Computed values

At the r²SCAN+rVV10 level, Sb1 Se3 Y1 [P2_1/m, No. 11] (at 600 kelvin) shows a median MFP of heat-carrying phonons of 20 nm, a median group velocity of heat-carrying phonons of 1.8 km/s and a median heat-carrier lifetime of 9.7 ps.
According to r²SCAN, Ce1 Li2 O2 Pr1 Se2 [P4mm, No. 99] (remark: 4f levels left out) has an energy above the convex hull of 0.0 meV/atom, a mass per unit volume of 5.41 g/cm3 and a total magnetization excluding the 4f moments of praseodymium of 0.00 μB per formula unit.